At the r2SCAN+rVV10 shifted to the HSE06 gap level, PdRbCsI₄ (#47) shows a long-wavelength limit of the optical refractive index n_∞ of 1.93, an ε_∞ of 3.74, a refractive index at 589 nm of 2.07, a zero-frequency electronic birefringence Δn(0) of 0.324, a double refraction for 589 nm light of 0.477 and an E_onset (direct absorption, α = 1/μm) of 2.73 eV.
At the r2SCAN+rVV10 shifted to the HSE06 gap level, Au₂Rb₆BrCl₃ (#12) shows a long-wavelength limit of the optical refractive index n_∞ of 1.77, an ε_∞ of 3.14, a refractive index at 589 nm of 1.84, a zero-frequency electronic birefringence Δn(0) of 0.021, a double refraction for 589 nm light of 0.040 and an Abbe number of 14.